Calculated properties

1. amorphous ZrO₂-HfO₂-La₂O₃ (33.3 mol% HfO₂ and 11.1 mol% La₂O₃, balance ZrO₂): r2SCAN+rVV10 (remark: a learned potential made the glass) vibrational entropy at 300 K 2.51 k_B per atom, zero-point energy 64.2 meV/atom
2. amorphous Al₂O₃-SiO₂ (35.1 mol% Al₂O₃, balance SiO₂): r2SCAN+rVV10 (remark: a learned potential made the glass) vibrational entropy at 300 K 1.66 k_B per atom, zero-point energy 97.9 meV/atom
3. amorphous Ga₂₃Se₇₀Te₇: r2SCAN+rVV10 (remark: a learned potential made the glass) vibrational entropy at 300 K 4.96 k_B per atom, zero-point energy 26.1 meV/atom
4. amorphous Al₂O₃-ZrO₂ (46 mol% Al₂O₃, balance ZrO₂): r2SCAN+rVV10 (remark: a learned potential made the glass) vibrational entropy at 300 K 1.84 k_B per atom, zero-point energy 81.9 meV/atom